[HSE06, as a correction to r2SCAN+rVV10] (1 0 0)-oriented KMgAs surface (#129), atoms: as cut: surface ionization energy (HSE06) = 4.28 eV, surface electron affinity χ calculated with HSE06 = 1.98 eV
[HSE06, as a correction to r2SCAN+rVV10] (1 1 0)-oriented CuAlTeS surface (#9) (remark: from the mean of two faces 0.4 eV apart): surface ionization energy (HSE06) = 5.71 eV, surface electron affinity χ calculated with HSE06 = 3.23 eV